tetragonal ScPO4(100)/TiO2(110) [P42/mnm] by r²SCAN+rVV10 → work of separation 0.441 J/m², shortest distance across 2.10 Å, interface dipole -0.429 eV
MnCr(PO4)2 (P21/m) by r²SCAN+U → energy above hull 26 meV/atom, density 3.74 g/cm³
Hf4CoGe (hafnium cobalt germanide) (P4/mcc) by r2SCAN → nearest neighbours (Hf–Co) 2.67 Å, nearest neighbours (Ge–Ge) 2.69 Å
YAP (YAlO3), Mg incorporated on the Al sublattice (Mg_Al), in the growth regime where the defect forms most readily by r²SCAN with HSE06 band edges (remark: further charges may be stable) → formation energy with Fermi level at valence band top (charge +1) 2.00 eV, formation energy with Fermi level at valence band top (charge -1) 2.81 eV
CuAu-ordered CuAlS2, interstitial Al (Al_i) by HSE06 (remark: further charges may be stable) → transition level above valence band (+1/-1) 2.23 eV, transition level below conduction band (+1/-1) 0.53 eV
Sr2SeTe (R3m) by PBEsol → lowest optical phonon at the zone centre (negative if imaginary) 86.90 cm⁻¹, mean lattice thermal conductivity at 300 K 3.894 W/(m K), lattice thermal conductivity across the c axis at 300 K 3.809 W/(m K), lattice thermal conductivity along the c axis at 300 K 4.066 W/(m K), mean lattice thermal conductivity at 300 K with a single isotope of each element 3.979 W/(m K)
TlUSeS2 (Pmmn) by r²SCAN+rVV10 → mean Bader basin volume (Tl) 29.6 Å³, mean Bader basin volume (U) 18.5 Å³, mean Bader basin volume (Se) 31.9 Å³, mean Bader basin volume (S) 25.5 Å³
Cs-Rb-Ca-Bi compound CsRbCa2Bi2 (P4mm), T = 600 K by r²SCAN+rVV10 → median speed (heat carriers along the worst direction) 0.92 km/s, median lifetime (heat carriers along the worst direction) 7.5 ps
La3RhSe2 (lanthanum rhodium selenide) (I4/mmm), (110) surface, film thickness 12.1 Å by HSE06 (remark: doubtful: it includes the strain energy of another functional's geometry) → surface energy 0.54 J/m²
Co-Pt compound Co3Pt (Pm-3m) by EAM (force field) → lowest optical phonon at the zone centre (negative if imaginary) 150.4 cm⁻¹
Ti-Ta-Nb compound TiTaNb6 (Amm2) by r2SCAN → quadrupole coupling size (Ta) 83.6 MHz, highest NQR line (Ta) 17.9 MHz
Hf2(CN2)F6 (Cmmm) by r²SCANh → static dielectric constant 7.0
CoNiAl2 (P4/mmm) by r²SCAN with spin–orbit coupling → spin magnetisation 0.18 T
Ag2HgSiTeS3 (Cm) by HSE06 → calculated least direct gap 1.33 eV
LaAgOTe (P4/nmm) by r2SCAN → electron mass (in the ab plane) 1.3 m_e, electron mass (along c) 0.84 m_e
Sc2Rh4Ir2C (scandium rhodium iridium carbide) (I4/mmm) by r2SCAN → permittivity at 633 nm (ε1) 6.8, permittivity at 633 nm (ε2) 24